Formula & Space group & Theory & Result \\
\hline
cuspidine-type La4Ga2O9 & - & DFT-r2SCAN & cell volume V (Z = 4) 980.4 Å³ \\
ReBr3 & R-3m & DFT-r2SCAN & volume of the conventional unit cell (hexagonal axes, 72 atoms) 2323 Å³; volume per atom 32.27 Å³ \\
Ca4AgO5 & I4/m, #87 & DFT-r2SCAN & unit-cell volume (20 atoms) 270.0 Å³ \\
CuInSnS4 & Imma, #74 & DFT-r2SCAN & unit cell volume (Z = 4) 582.4 Å³; volume per atom 20.80 Å³ \\
GeSi3O8 & Immm, #71 & PET-OMat-S (machine-learned potential) & conventional cell volume (24 atoms) 203.0 Å³ \\
CdHg3ZnS5 & R3m, #160 & AM05 & volume of the conventional unit cell (hexagonal axes, 30 atoms) 728.7 Å³; volume per atom 24.29 Å³ \\
LuGaPAs & Pmm2, #25 & DFT-PBEsol & volume of the conventional unit cell (4 atoms) 101.9 Å³; volume per atom 25.49 Å³ \\
Y3Ru2Cu & P4/mmm, #123 & DFT-PBEsol & unit-cell volume (Z = 1) 116.3 Å³ \\
BaAu5 & P6/mmm, #191 & DFT-r2SCAN & unit cell volume (Z = 1) 133.7 Å³ \\
Al6GaP4As3 & R3m & GFN1-xTB (tight binding) & unit cell volume (hexagonal axes, 42 atoms) 911.3 Å³ \\
In2GeSe5 & Pnma & r²SCAN+rVV10 & unit cell volume 920.3 Å³; number of atoms in the cell 32 \\
CaCu2SiS4 & I-42m & DFT-PBEsol & cell volume 306.6 Å³; number of atoms in the cell 16 \\
BaSnSO2 & P4/mmm, #123 & DFT-PBEsol & volume of the conventional unit cell (5 atoms) 88.63 Å³ \\
TiMnIrGe & F-43m & vdW-DF3-opt1 & unit cell volume (Z = 4) 211.1 Å³ \\
Ta2NbN3 & P3m1, #156 & PET-OMat-S (machine-learned potential) & cell volume V 159.9 Å³; number of formula units Z 2 \\
Hf3Nb3Pd4Al6 & Amm2, #38 & PET-OMAD-S (machine-learned potential) & conventional cell volume 550.4 Å³; number of atoms in the cell 32 \\
MnGe2Se4 & Ama2 & DFT-r2SCAN & volume of the conventional unit cell (Z = 4) 706.7 Å³ \\
ZrTa3Nb4 & P4/mmm, #123 & PET-OMat-S (machine-learned potential) & unit cell volume 150.0 Å³; number of atoms in the cell 8; volume per atom 18.75 Å³ \\
LaCoSb2 & I4/mmm & DFT-r2SCAN & cell volume V 396.3 Å³; number of formula units Z 4; volume per atom 24.77 Å³ \\
TeSe2 & Fdd2, #43 & DFT-PBEsol & volume of the conventional unit cell 642.1 Å³; number of formula units Z 8 \\
MgTaAu6 & P4/mmm, #123 & DFT-HSE06 & unit cell volume 140.7 Å³; number of formula units Z 1; volume per atom 17.58 Å³ \\
Lu5RhAu9 & I4mm, #107 & DFT-r2SCAN & conventional cell volume (Z = 2) 585.9 Å³ \\
Rb2SrHgF6 & P21/c, #14 & DFT (LDA) & unit cell volume 356.6 Å³; number of formula units Z 2; volume per atom 17.83 Å³ \\
CdZn3SeTe3 & R3m & N12 & unit cell volume (hexagonal axes) 677.6 Å³; number of atoms in the cell 24 \\